DFT results

C15H15Cl5Cu5N3S3 (space group Cm), (010) surface, ending in H over H, CN, C2H2 and Cl / r²SCAN+rVV10 / empty surface states below conduction bottom: 0.43 eV / tensile surface stress averaged over directions: 0.2 N/m